1. KLu2NbO6 [P2_1/c]: GGA-PBEsol mean distance from the K site to its 6 nearest neighbours 2.668 Å